Q: What does DFT (r2SCAN) give for Hf-site Lu complexed with Hf-site Sn (Lu_Hf–Sn_Hf) in monoclinic hafnia?
A: The E(0/-1) - E_VBM is 0.09 eV and the E(-1/-3) - E_VBM is 4.01 eV.

Q: What does hybrid DFT (HSE06) give for an Ag-on-Cd antisite defect (Ag_Cd) in silver cadmium aluminum oxide (AgCd2AlO4) (I-42m) (remark: further charges may be stable)?
A: The E(+1/0) - E_VBM is 0.07 eV, the E_CBM - E(+1/0) is 1.29 eV, the E(0/-1) - E_VBM is 0.70 eV and the E_CBM - E(0/-1) is 0.66 eV.

Q: What does hybrid DFT (HSE06) give for O-site F (F_O) in tin(IV) iodate (Sn(IO3)4) (P-1) (atomic position 2i: 0.27, 0.14, 0.55)?
A: The E(+1/-1) - E_VBM is 2.66 eV and the E_CBM - E(+1/-1) is 1.55 eV.

Task: estimate the hybrid DFT (HSE06) result for O-site Cl (Cl_O) in TeO2 glass (averaged over sites) (remark: this method failed its lab check; a learned potential made the glass; the carrier often lies away from the defect).
Answer: E(0/-1) - E_VBM 2.05 eV, E_CBM - E(0/-1) 1.87 eV, E(+1/-1) - E_VBM 2.40 eV and E_CBM - E(+1/-1) 1.53 eV

Task: estimate the hybrid DFT (HSE06) result for the Ge vacancy (V_Ge) in GeSeS (P21/c).
Answer: E(+2/0) - E_VBM 1.11 eV, E_CBM - E(+2/0) 1.50 eV, E(0/-1) - E_VBM 1.81 eV, E_CBM - E(0/-1) 0.80 eV, E(-1/-2) - E_VBM 1.87 eV and E_CBM - E(-1/-2) 0.74 eV

Q: What does r2SCAN+rVV10 with HSE06 band edges give for the Cd vacancy (V_Cd) in magnesium cadmium selenide (Mg2CdSe3) (Cc)?
A: The E(-1/-2) - E_VBM is 1.81 eV and the E_CBM - E(-1/-2) is 1.07 eV.

Q: What does r2SCAN with HSE06 band edges give for the O self-interstitial (O_i) in lanthanum zinc oxide (La2Zn2O5) (Pnma) (remark: further charges may be stable)?
A: The E(0/-1) - E_VBM is 0.19 eV, the E_CBM - E(0/-1) is 3.20 eV, the E(-1/-2) - E_VBM is 0.21 eV and the E_CBM - E(-1/-2) is 3.18 eV.

Task: estimate the PBE0 result for Sr on Hf's site next to Y on Hf's site in HfZrO4 (Pc) (an ordered alloy) (remark: the host may rearrange around Sr_Hf–Y_Hf(+2); the host may rearrange around Sr_Hf–Y_Hf(+1)).
Answer: E(+2/+1) - E_VBM 0.80 eV

Q: What does r2SCAN with HSE06 band edges give for Si-site P (P_Si) in β-dicalcium silicate (P21/c) (remark: further charges may be stable)?
A: The E(+1/-1) - E_VBM is 5.00 eV and the E_CBM - E(+1/-1) is 1.65 eV.

Q: What does hybrid DFT (HSE06) give for the H vacancy (V_H) in cotunnite-type calcium hydride (Pnma) (Wyckoff site 4c, atomic coordinates 0.36, 0.25, 0.43) (remark: further charges may be stable)?
A: The E(+1/0) - E_VBM is 2.84 eV, the E_CBM - E(+1/0) is 1.22 eV, the E(0/-1) - E_VBM is 4.00 eV and the E_CBM - E(0/-1) is 0.05 eV.

Q: What does hybrid DFT (HSE06) give for Ge-site vanadium in cristobalite-like germanium diselenide (I-42d)?
A: The E(+1/0) - E_VBM is 0.11 eV, the E_CBM - E(+1/0) is 2.35 eV, the E(0/-1) - E_VBM is 1.07 eV and the E_CBM - E(0/-1) is 1.39 eV.

Q: What does r2SCAN with HSE06 band edges give for P-site N (N_P) in β-cadmium diphosphide (8b position, fractional coordinates 0.02, 0.02, 0.63)?
A: The E(+1/0) - E_VBM is 0.12 eV and the E_CBM - E(+1/0) is 2.03 eV.

Q: What does hybrid DFT (HSE06) give for Sn-site Al (Al_Sn) in calcium platinum tin oxide (Ca2PtSnO6) (P21/c) (remark: further charges may be stable)?
A: The E(0/-1) - E_VBM is 0.32 eV and the E_CBM - E(0/-1) is 2.44 eV.

Q: What does r2SCAN with HSE06 band edges give for Al on Ge's site in SrCu2GeSe4 (Ama2)?
A: The E(0/-1) - E_VBM is 0.09 eV and the E_CBM - E(0/-1) is 1.61 eV.

Task: estimate the r2SCAN with HSE06 band edges result for Mg on La's site in La3YO6 (R-3).
Answer: E(+2/+1) - E_VBM 0.87 eV, E_CBM - E(+2/+1) 4.51 eV, E(+1/0) - E_VBM 1.00 eV, E_CBM - E(+1/0) 4.38 eV, E(0/-1) - E_VBM 1.15 eV and E_CBM - E(0/-1) 4.24 eV

Q: What does DD-RSH-CAM give for O-site F (F_O) in palladium selenite (PdSeO3) (C2/m) (8j site at (0.22, 0.31, 0.71))?
A: The E(+1/0) - E_VBM is 2.24 eV, the E_CBM - E(+1/0) is 1.49 eV, the E(0/-1) - E_VBM is 3.45 eV and the E_CBM - E(0/-1) is 0.28 eV.

Q: What does hybrid DFT (HSE06) give for Se-site As (As_Se) in platinum tin selenide (PtSnSe) (Pca21)?
A: The E(0/-1) - E_VBM is 0.00 eV and the E_CBM - E(0/-1) is 0.64 eV.

Task: estimate the DD-RSH-CAM result for Li-site Ni (Ni_Li) in lithium tantalate (LiTaO3) (Pnma) (remark: further charges may be stable).
Answer: E(+3/+2) - E_VBM 0.06 eV, E_CBM - E(+3/+2) 5.37 eV, E(+2/+1) - E_VBM 0.88 eV and E_CBM - E(+2/+1) 4.55 eV

Task: estimate the r2SCAN with HSE06 band edges result for O-site F (F_O) in strontium yttrium aluminum oxide (Sr6Y2Al4O15) (C2) (Wyckoff site 4c, atomic coordinates 0.07, 0.61, 0.69) (remark: further charges may be stable).
Answer: E(+1/-1) - E_VBM 5.09 eV and E_CBM - E(+1/-1) 0.63 eV

Task: estimate the hybrid DFT (HSE06) result for W on La's site in β-La2WO6 (P212121) (site 4a at 0.07 0.08 0.92).
Answer: E(+3/0) - E_VBM 3.41 eV, E_CBM - E(+3/0) 1.33 eV, E(-2/-3) - E_VBM 4.10 eV and E_CBM - E(-2/-3) 0.65 eV

Task: estimate the r2SCAN with HSE06 band edges result for Se vacancy in Cu3GaAl2Se6 (C2) (site 4c at 0.08 0.12 0.17).
Answer: E(+2/0) - E_VBM 0.35 eV, E_CBM - E(+2/0) 1.56 eV, E(0/-1) - E_VBM 1.37 eV, E_CBM - E(0/-1) 0.54 eV, E(-1/-2) - E_VBM 1.78 eV and E_CBM - E(-1/-2) 0.14 eV

Q: What does r2SCAN with HSE06 band edges give for Y-site Zr (Zr_Y) in YSi3N5 (P212121)?
A: The E(+1/0) - E_VBM is 3.38 eV, the E_CBM - E(+1/0) is 1.77 eV, the E(0/-1) - E_VBM is 4.19 eV, the E_CBM - E(0/-1) is 0.95 eV, the E(-1/-2) - E_VBM is 4.47 eV and the E_CBM - E(-1/-2) is 0.68 eV.